Computed values

formula & symmetry & system & theory & HSE06 κph(300 K) along the crystallographic c axis from the Peierls–Boltzmann equation [W/m·K] \\
\hline
SbO₂F & Cc, monoclinic & temperature: 300 & HSE06 & 9.05 \\
ordered Ge₀.₁₂₅Si₀.₈₇₅ & P4̄3m, cubic & temperature: 300 & HSE06 & 70.88 \\
CaHfO3 & R-3 & temperature: 300 & HSE06 & 7.61 \\